[Boltzmann equation in the hybrid HSE06] IrMnO₄ (No. 109), temperature: 300: average phonon linewidth-to-frequency ratio at 300 K from the Boltzmann transport equation with HSE06 = 0.49 %, relative coherence contribution to the lattice thermal conductivity at 300 K (BTE, HSE06) = 0.49 %